First-principles data

Formula & Space group & Functional & Result \\
\hline
AlRuCe2O6 & P4/mmm, no. 123 & SevenNet-l3i5 (machine-learned potential) & unit-cell volume (Z = 1) 116.7 Å³ \\
Ga3In2N3Sb2 & R3m, no. 160 & r2SCAN+SOC & unit-cell volume (hexagonal axes) 561.6 Å³; number of formula units Z 3 \\
InB2As3 & P6_3mc, no. 186 & r2SCAN & unit-cell volume 220.3 Å³; number of atoms in the cell 12 \\
Bi2Te3 & P-3m1 & r2SCAN+D4 & unit-cell volume 180.0 Å³; number of formula units Z 1 \\
CdCl2 & R-3m & r2SCAN+D3(BJ)-ATM & unit-cell volume (hexagonal axes, Z = 3) 225.3 Å³ \\
InScO3 & R3c, no. 161 & PBEsol & unit-cell volume (hexagonal axes) 363.1 Å³; number of formula units Z 6; volume per atom 12.10 Å³ \\
Yb4Ni8Sn3Pb & P4/mmm & HSE06 & unit-cell volume (Z = 1) 284.4 Å³ \\
BiZnBaNa & F-43m, no. 216 & LAK & unit-cell volume (16 atoms) 558.8 Å³ \\
AlFeKH6 & C2/m, no. 12 & r2SCAN+rVV10 & unit-cell volume 211.1 Å³; number of atoms in the cell 18 \\
Ga5Cu12Dy2 & R-3m, no. 166 & r2SCAN & unit-cell volume (hexagonal axes, Z = 3) 806.6 Å³ \\
ZnBa2H6 & Fmmm, no. 69 & r2SCAN & unit-cell volume (Z = 4) 494.3 Å³ \\
AlSc2BiTe5 & P3m1, no. 156 & r2SCAN+rVV10 & unit-cell volume (Z = 2) 553.7 Å³; volume per atom 30.76 Å³ \\
3R-NbS2 & R3m & vdW-DF3-opt2 & unit-cell volume (hexagonal axes, 9 atoms) 172.0 Å³; volume per atom 19.11 Å³ \\
Ti3N4 (titanium(IV) nitride) & Pm-3m, no. 221 & r2SCAN & unit-cell volume (Z = 1) 70.98 Å³ \\
Al6CuTi & Fm-3m, no. 225 & HSE03 & unit-cell volume 490.6 Å³; number of formula units Z 4 \\
Mn2Fe3Al4 & C2/m & r2SCAN & unit-cell volume (Z = 2) 231.7 Å³ \\